[r²SCAN+rVV10] Al2O12Si4 (space group P-1): mean phonon frequency (Al) = 452 cm-1, mean phonon frequency (Si) = 606 cm-1, mean phonon frequency (O) = 539 cm-1